Calculated properties

Sc2CoNiGa10 (P4/mmm, #123), neutral Ga monovacancy (V(Ga)) (next to 7 Ga, 2 Ni and 2 Sc), 28-atom supercell, referenced to the pure elements | DFT-LDA (remark: doubtful: it includes the strain energy of another functional's geometry) | E_form 1.24 eV
Fe5Co4Ni (P4/m, #83), neutral Fe monovacancy (V(Fe)) (next to 8 Co), 30-atom host supercell | DFT (PBEsol) | density of states N(E) averaged over approximately EF ± 0.4 eV 0.868 states/eV per atom | spin polarisation of the electronic states near the Fermi level -60.47 % | total spin magnetic moment of the cell 60.28 Bohr magnetons | largest single-site spin moment (m_max) 2.697 Bohr magnetons